We ran HSE12 on Pd7Sr [Fm-3m, No. 225] and found that its K0 is 123 GPa. When LiNiBO3 [C2/c] is calculated with r2SCAN+U, the K0 is 113 GPa. When C4H14Br2N2NiO6 [P21/c, No. 14] is calculated with r2SCAN+U+rVV10, the K0 is 27 GPa. When Bi2PdRuHf2 [I-42d, No. 122] is calculated with r2SCAN, the K0 is 130 GPa. We ran PET-OMat-S (machine-learned potential) on Cd2Pb4SeTe5 [P3m1, No. 156] and found that its K0 is 41 GPa. When YAg2Al2 [P4/nmm] is calculated with r2SCAN, the K0 is 91 GPa. We ran r2SCAN on Ru6Mo2B [Fm-3m, No. 225] and found that its K0 is 304 GPa. When TaRuMgO6 [P42nm, No. 102] is calculated with r2SCAN, the K0 is 196 GPa. When PdMg5 [P-62m, No. 189] is calculated with r2SCAN, the K0 is 56 GPa. We ran r2SCAN+rVV10 on ScNdTe6 [C2/m, No. 12] and found that its K0 is 45 GPa. When ZrHfSSe3 [Cm, No. 8] is calculated with rVV10, the K0 is 36 GPa. We ran PET-OMat-S (machine-learned potential) on Zn2HgMg2S5 [R3m, No. 160] and found that its K0 is 58 GPa. When lanthanum calcium borate [C2, No. 5] is calculated with r2SCAN, the K0 is 116 GPa. We ran CHGNet 0.3.0 (machine-learned potential) on Mn2CuIO6 [R3, No. 146] and found that its K0 is 64 GPa. When Sr3GeO5 [P4/ncc, No. 130] is calculated with r2SCAN, the K0 is 54 GPa. When Cs2AgCl [Cmcm] is calculated with LDA, the K0 is 15 GPa. When AlZnCu2 [P4/mmm, No. 123] is calculated with r2SCAN, the K0 is 138 GPa. We ran PET-OMat-S (machine-learned potential) on Co2PtTi [P21/m, No. 11] and found that its K0 is 181 GPa. When NiTiHf [Cmcm, No. 63] is calculated with r2SCAN, the K0 is 143 GPa. When YAgAuIn [F-43m] is calculated with r2SCAN, the K0 is 95 GPa. We ran PET-OMat-S (machine-learned potential) on TiCoNiZn [F-43m] and found that its K0 is 160 GPa. When PdCoB2 [Pmc21, No. 26] is calculated with PBEsol, the K0 is 261 GPa. When LiGe3SbTe5 [R3m, No. 160] is calculated with r2SCAN+rVV10, the K0 is 38 GPa. We ran r2SCAN on Al3FeTc2 [Pmmm, No. 47] and found that its K0 is 163 GPa.